Simulation summary

compound, space group, system, method, result
sodium copper tin chloride Na2CuSnCl6, R3, -, GGA-PBEsol, density of states within about 0.2 eV of the Fermi level 0.187 states/eV per atom; shear modulus (Hill average) 11.34 GPa; Young's modulus (Hill average) 30.65 GPa; elastic constant C11 49.63 GPa; elastic constant C12 26.64 GPa; elastic constant C13 26.61 GPa
Zr6FeGaSn intermetallic, P-6, ε_biax = -1% in the (0001) plane, GGA-PBEsol, "density of states within about 0.2 eV of the Fermi level 1.139 states/eV per atom; energy relative to the unstrained cell 2.135 meV/atom; mean in-plane stress, positive in tension -1.511 GPa"
zirconium gold germanide Zr2AuGe2, P4/mbm, "(100) facet, t_film = 13.6 Å", HSE, density of states within about 0.2 eV of the Fermi level 0.420 states/eV per atom
titanium cobalt nickel silicide TiCo2NiSi2, P2_1/m, "(010) facet, t_film = 3.6 Å", GGA-PBEsol, density of states within about 0.2 eV of the Fermi level 0.943 states/eV per atom
HfSnSe2Te2, C2/m, -, HSE12+SOC, density of states within about 0.2 eV of the Fermi level 0.335 states/eV per atom
ZrPd2Au intermetallic, I4/mmm, -, HISS+SOC, density of states within about 0.2 eV of the Fermi level 0.271 states/eV per atom; mean Fermi velocity 7.043 10⁵ m/s
MgRh4Al3 intermetallic, Cmmm, -, vdW-DF2, density of states within about 0.2 eV of the Fermi level 0.179 states/eV per atom
Pd2Al intermetallic, C2/m, -, r²SCAN, density of states within about 0.2 eV of the Fermi level 0.338 states/eV per atom
NbPdGa, P63/mmc, -, HSE, density of states within about 0.2 eV of the Fermi level 0.599 states/eV per atom
palladium tin telluride Pd5SnTe2, I4/mmm, "under biaxial strain of +2% in the (001) plane, other dimensions fixed", OFR2, density of states within about 0.2 eV of the Fermi level 0.473 states/eV per atom
PdAu2In intermetallic, F-43m, -, GGA-PBEsol, density of states within about 0.2 eV of the Fermi level 0.323 states/eV per atom; mean Fermi velocity 11.63 10⁵ m/s; energy relative to the P4/mmm structure 32.21 meV/atom
MnSiAl2, I4/mmm, -, HSE12s, density of states within about 0.2 eV of the Fermi level 0.310 states/eV per atom; spin polarisation near the Fermi level -0.40 %; largest spin moment on one atom 4.262 μB